monoclinic Cu₂InBSe₄ (C2); r2SCAN; median energy of the optical transitions: 4.525 eV
orthorhombic CuHg₂AlTe₄ (Pmn2₁), ε_[100] = -2%, uniaxial; r2SCAN; median energy of the optical transitions: 3.535 eV; energy relative to the unstrained cell: 2.125 meV/atom; uniaxial stress, positive in tension: -1.072 GPa